Calculated properties

[r2SCAN meta-GGA] Na2ZnGeS4 [Pc]: max. k_t² = 9.9 %, highest longitudinal piezoelectric stress constant = 0.61 C m⁻², maximum effective transverse piezoelectric coefficient e31,f = 0.87 C m⁻², maximum piezoelectric energy-harvesting FOM (e31,f)²/(ε_0ε_r) = 9.7 GPa, max. thickness-shear k² = 19.9 %
[DFT (PBE)] trigonal Nb2WCN2 [No. 156], neutral missing N atom (next to 3 Nb and 3 W), cell size N_atoms = 24: mean outward relaxation of the nearest neighbours around the defect = 0.005 angstrom, displacement d_max of the most displaced host atom = 0.019 angstrom
[PBE+D3(BJ)] hexagonal platinum dioxide [No. 186], -1% uniaxial deformation along [1-100]: E(ε) − E(0) = 1.227 meV/atom, uniaxial stress (tension positive) = -3.071 GPa
[spin-polarised G0W0 from r²SCAN (with PBEsol+U's spin-orbit coupling added)] monoclinic vanadium tetrafluoride [No. 14], start: r²SCAN: spin–orbit-corrected G₀W₀(r²SCAN) bandgap = 3.96 eV, CBM exchange splitting Δ_ex (G₀W₀/r²SCAN + SOC) = 0.00 eV, energy of the lowest unoccupied d level above the conduction band minimum (G0W0 on r2SCAN, with SOC) = 0.00 eV
[r2SCAN meta-GGA] hexagonal Pr5Si3O12N [No. 176] (remark: 4f moments left out): net spin moment = 0.00 μB/atom
[r2SCAN meta-GGA] triclinic LuMoO4Cl [No. 2]: average volume per atom = 16.7 A^3/atom
[r2SCAN meta-GGA] hexagonal Co4MgGe [No. 187], at 15 GPa: net spin moment = 0.95 μB/atom
[r2SCAN meta-GGA] Pb3La2Nd4O6 [I4/mmm]: formation energy = -2.71 eV/atom
[r2SCAN meta-GGA] tetragonal NaFe4S2 [No. 136]: max. atomic moment = 2.88 μB, saturation magnetization = 1.34 T, absolute value of the spin polarization at E_F = 60 %, magnetic energy difference ΔE = E_other − E_FM (lowest-energy other order) = 16 meV per magnetic atom
[r²SCAN+rVV10] cubic CaPtBi [No. 216]: average volume per atom = 25.3 A^3/atom
[PBEsol, at 300 K with vibrations] ScZr [C2/m]: mean atomic volume at T = 300 K from the PBEsol functional with lattice vibrations = 22.91 A^3/atom
[the Bethe-Salpeter equation (on r²SCAN's bands)] tetragonal Hf2TiGeO8 [No. 82], gap: G0W0: BSE binding energy of the lowest singlet exciton = 1.043 eV, first bright exciton energy above S_1 = 0.000 meV, energy spacing from the lowest singlet exciton (S_1) to the first nondark one = 0.000 meV, total oscillator strength density of the lowest-lying bright exciton = 0.18 per nm³, polarization-maximized oscillator strength of the lowest bright excitonic transition = 0.3 per nm³, exciton singlet–triplet splitting = 144.1 meV
[GW (G0W0 from PBE)] cubic carbon [No. 227], -2% isotropic strain within the (001) plane: theoretical minimum direct band gap = 7.237 eV [measured: unstrained C (diamond, Fd-3m): smallest direct gap 7.02 eV (single crystal, 295 K, reflectance)]
[r²SCAN+rVV10] Y4P3 [I4/mmm]: calculated density = 4.25 g/cm³, decomposition energy (negative if stable) = 44 meV/atom, cohesion energy = 5.58 eV/atom, density of states at the Fermi level = 0.35 per eV per atom
[DFT (PBEsol)] Ta2AsP [P-6m2]: minimum optical phonon frequency ω_min at the Γ point (imaginary modes negative) = 154.6 1/cm
[r2SCAN meta-GGA] cubic AgCuSn [No. 216]: Debye temperature from elastic constants = 209.8 K